Computed values

With r2SCAN+U, we obtain for beta-NiB4O7 a Ni 3d orbital occupancy per atom of 8.2, an occupied Ni 3d band center relative to the valence band maximum of -2.58 eV, a B 2p orbital occupancy per atom of 1.1, an occupied B 2p band center relative to the valence band maximum of -6.39 eV, an O 2p orbital occupancy per atom of 4.9 and an occupied O 2p band center relative to the valence band maximum of -4.12 eV. With r2SCAN+rVV10, we obtain for orthorhombic NaAlI4 in Pnma an Al 3p orbital occupancy per atom of 1.8, an I 5p orbital occupancy per atom of 5.3 and an occupied I 5p band center relative to the valence band maximum of -1.36 eV.